At the r²SCAN level, TaNiRhZn (F-43m) shows a magnetic moment per atom of 0.00 μB per atom.

According to r²SCAN, Zr2VPdN (P4/mmm) has a magnetic moment per atom of 0.00 μB per atom.

At the r2SCAN+rVV10 level, ThZr2S6 (P31m) shows a magnetic moment per atom of 0.00 μB per atom.

According to r2SCAN+U, LiIn2PuI6 (R3) has a magnetic moment per atom of 0.50 μB per atom.

According to r²SCAN, Sr3CaFe4O12 (Amm2) has a magnetic moment per atom of 0.77 μB per atom.

According to PBEsol, Cr4AgZnSe8 (F-43m) has a magnetic moment per atom of 0.79 μB per atom.

According to r²SCAN, La3Mg2 (I4/mmm) has a magnetic moment per atom of 0.00 μB per atom.

According to r²SCAN, Cs2IrClBr5 (I4mm) has a magnetic moment per atom of 0.11 μB per atom.

According to r2SCAN+rVV10, cesium europium bromide (Pnma) has a magnetic moment per atom of 1.40 μB per atom.

According to r2SCAN+rVV10, K2PuSnBr8 (P2/m) has a magnetic moment per atom of 0.00 μB per atom.

According to r²SCAN, Y3SiN (Cmcm) has a magnetic moment per atom of 0.00 μB per atom.

At the r2SCAN+rVV10 level, NiTe2O6F2 (P-3) (cell parameters taken from PtTe2O6F2) shows a magnetic moment per atom of 0.18 μB per atom.

At the r²SCAN level, CuCdPu2O8 (Cmmm) shows a magnetic moment per atom of 0.25 μB per atom.

According to r2SCAN+U+rVV10, Ni2V4O9 (Cc) (remark: the magnetic order is undecided) has a magnetic moment per atom of 0.13 μB per atom.

According to LDA, Cs2KVI6 (Fm-3m) has a magnetic moment per atom of 0.20 μB per atom.

At the r2SCAN+U level, Rb2Cu2NiF6 (C2/m) shows a magnetic moment per atom of 0.00 μB per atom.

According to r²SCAN, VMn (Pm-3m) has a magnetic moment per atom of 0.10 μB per atom.

At the r2SCAN+rVV10 level, YBiS3 (P21/m) shows a magnetic moment per atom of 0.00 μB per atom.

According to r2SCAN+rVV10, La5CoSb2 (Pbam) has a magnetic moment per atom of 0.00 μB per atom.

According to r²SCAN, Nb14WMn (P4/mmm) has a magnetic moment per atom of 0.00 μB per atom.

At the r2SCAN+rVV10 level, Ba3VSe5 (P-3c1) (remark: the magnetic order is undecided) shows a magnetic moment per atom of 0.26 μB per atom.

At the r²SCAN level, Gd3O4 (P21/c) shows a magnetic moment per atom of 0.25 μB per atom.

According to r²SCAN, CaScBi (P4/nmm) has a magnetic moment per atom of 0.00 μB per atom.

According to r²SCAN, HoRuGe (Pnma) (remark: 4f moments left out) has a magnetic moment per atom of 0.00 μB per atom.

At the r²SCAN level, Li3CaMnN3 (R-3) shows a magnetic moment per atom of 0.00 μB per atom.

At the r2SCAN+U level, SrLaFeO4 (I4mm) shows a magnetic moment per atom of 0.00 μB per atom.

According to r2SCAN+U, NiPtTaO6 (P42nm) has a magnetic moment per atom of 0.33 μB per atom.

According to r²SCAN, Y3Fe7Si2 (R-3m) has a magnetic moment per atom of 0.00 μB per atom.

At the rSCAN level, ZrCoCuZn (F-43m) shows a magnetic moment per atom of 0.42 μB per atom.

At the r²SCAN level, Ba12Pd6Sb (Im-3) shows a magnetic moment per atom of 0.05 μB per atom.

At the HSE06 level, barium tetragermanate (P321) shows a magnetic moment per atom of 0.00 μB per atom.

According to HSEsol, Fe2CoNi2Ir7 (Cmmm) ((1,1) superlattice) has a magnetic moment per atom of 0.99 μB per atom.